1. BaSi7P10 (space group P1): r²SCAN maximum Pockels coefficient r_max 6.05 pm/V, (n³r)_max 197 pm/V, highest n³r normalized by the relative permittivity in the field direction 13.9 pm/V
2. wurtzite magnesium telluride: r²SCAN and r²SCAN+rVV10 maximum Pockels coefficient r_max 0.65 pm/V, (n³r)_max 7.36 pm/V, highest n³r normalized by the relative permittivity in the field direction 0.98 pm/V
3. BaLa2Ge2S8 (space group Cc): r²SCAN and r²SCAN+rVV10 maximum Pockels coefficient r_max 1.55 pm/V, (n³r)_max 18.8 pm/V, highest n³r normalized by the relative permittivity in the field direction 1.61 pm/V
4. AlGaZnS4 (space group I-4): r²SCAN maximum Pockels coefficient r_max 2.34 pm/V, (n³r)_max 26.9 pm/V, highest n³r normalized by the relative permittivity in the field direction 3.39 pm/V
5. VMg2N3 (space group Cmc2_1): r²SCAN maximum Pockels coefficient r_max 3.80 pm/V, (n³r)_max 55.6 pm/V, highest n³r normalized by the relative permittivity in the field direction 3.87 pm/V
6. LaMoN3 (space group R3c): r²SCAN maximum Pockels coefficient r_max 17.9 pm/V, (n³r)_max 662 pm/V, highest n³r normalized by the relative permittivity in the field direction 15.8 pm/V
7. Bi2SrO4 (space group I4_1): r²SCAN maximum Pockels coefficient r_max 7.05 pm/V, (n³r)_max 68.6 pm/V, highest n³r normalized by the relative permittivity in the field direction 4.18 pm/V
8. ordered In0.5Al0.5N (space group Pmc2_1): r²SCAN maximum Pockels coefficient r_max 1.44 pm/V, (n³r)_max 17.9 pm/V, highest n³r normalized by the relative permittivity in the field direction 1.63 pm/V